Computed values

Compound, Symmetry, Functional, Remark, Net moment [μB/formula unit]
Zr2Co3, Fdd2, DFT (r2SCAN), -, 0.00
cubic perovskite strontium nickelate, -, DFT (r2SCAN), -, 1.19
vacancy-ordered double perovskite rubidium hexaiodostannate, P4/mnc, DFT (r2SCAN), -, 0.00
Pt2Ge5, C2/c, DFT (r2SCAN), -, 0.00
K2PbBe2F8, R-3m, DFT (r2SCAN), -, 0.00
LaMn2Sn2, I4/mmm, HISS, -, 0.00
TaSeS, R3m, r2SCAN+rVV10, -, 0.71
HgNbO3, I4122, DFT (r2SCAN), -, 0.00
MgAl3SiP5, C222, r2SCAN+rVV10, -, 0.00
La3Bi5Se12, Cm, r2SCAN+rVV10, -, 0.00
CsSn2I5, I4/mcm, r2SCAN+rVV10, -, 0.00
Rb2Cu9S6, P2, DFT (r2SCAN), -, 0.00
AgNi2N4F5, I4/mmm, r2SCAN+rVV10, -, 0.00
LuZnSi, P-6m2, DFT (PBEsol), -, 0.00
Fe3Ni8, P4/mmm, DFT (r2SCAN), -, 15.00
ArSi3O6, R-3m, DFT (r2SCAN), -, 0.00
NaSbVO4, P4322, DFT (r2SCAN), -, 0.00
PtGeTe, Pca21, r2SCAN+rVV10, -, 0.00
CuFe4S4, Pmm2, r2SCAN+rVV10, -, 0.00
SC16 GaAs, Pa-3, r2SCAN+rVV10, -, 0.00
inverse spinel nickel aluminate, Imma, r2SCAN+U, -, 0.00
Na3MnO4, I-42m, hybrid DFT (HSE06), another spin order may be lower, 2.0
La3WO6(BO3), P63, DFT (r2SCAN), -, 0.00
Li7O3, P-3m1, DFT (r2SCAN), -, 0.00